[rVV10] C6H6F8O6 (C2/c), external pressure of 4 GPa: calculated energy band gap = 4.6 eV
[r2SCAN] Li2PbPuS4 (P2/m): density-of-states mass of conduction electrons = 8.6 m₀, Nc at 300 K = 6.3e+20 per cm³, energy separation to the next conduction band of the same spin = 0.03 eV, mh* = 1.0 m₀, mh* (DOS) = 2.5 m₀, effective DOS Nv (T = 300 K) = 9.8e+19 per cm³
[PBE0] monoclinic HfO2, pair made of an yttrium dopant on a hafnium site and a magnesium dopant on a hafnium site (Y(Hf)–Mg(Hf)) (remark: the host may rearrange around Mg_Hf–Y_Hf(+1); the host may rearrange around Mg_Hf(+1)): association energy ((Mg(Hf)-Y(Hf))⁺ formed from Mg(Hf)⁺ + Y(Hf)⁰, > 0 is attractive) = 0.89 eV
[r2SCAN+rVV10] F4Sn (P21/c), 119Sn Mössbauer spectroscopy: tin isomer shift referenced to SnO2 or CaSnO3 = -0.12 mm/s, electric quadrupole splitting at the tin nucleus = 2.24 mm/s, Vzz at the Sn nucleus = -26.9 ×10²¹ V/m², EFG asymmetry parameter η at the Sn site = 0.13
[r2SCAN with HSE06 band edges] Li on Ga2AsSb(001) (remark: this method failed a lab check: a barrier's change between two contacts on one III–V crystal; this method failed a lab check: a barrier's change between two nitrides or other such compounds on Si or Ge): barrier height ΦBp = 0.83 eV
[r2SCAN] FeNi2GaN (P4/mmm): Drude plasma energy ħΩ_p = 2.81 eV, root-mean-square Fermi velocity = 3.98 ×10⁵ m/s, interconnect figure of merit ρλ = 25.4 ×10⁻¹⁶ Ω m², lowest free-carrier plasma energy = 2.74 eV, largest principal plasma frequency = 2.94 eV, resistivity–mean free path product along the best axis = 21.8 ×10⁻¹⁶ Ω m²
[r2SCAN+rVV10] Rb4PbP2Se8 (Ibam): E_form = -0.9 eV/atom
[r2SCAN] MnTi5N6 (C2/m) (remark: metallic, and in good metals electrons carry most of the heat): K/μ = 1.50, longitudinal speed of sound = 9.68 km/s, transverse elastic wave velocity vt = 5.75 km/s, average sound speed v_avg = 6.37 km/s, T_Debye = 893 K, theoretical minimum κL = 2.6 W/(m K)
[r2SCAN] Li4GeIrO6 (C2): net magnetization = 0.0 μ_B/atom
[r2SCAN+D3(BJ)] Y4AlGaSn4 (Pmmn), 2 + 2 superlattice (remark: doubtful: it includes the strain energy of another functional's geometry): E_form = -0.7 eV/atom
[r2SCAN with spin–orbit coupling] N2SrTh (P63/mmc): r²SCAN energy gap with spin-orbit interaction = 1.10 eV
[r2SCAN+rVV10 shifted to the HSE06 gap] K5AgO2S (P4/mmm): real part of the refractive index at 589 nm with the electric field perpendicular to c = 1.77, index of refraction for c-polarized light (589 nm) = 1.86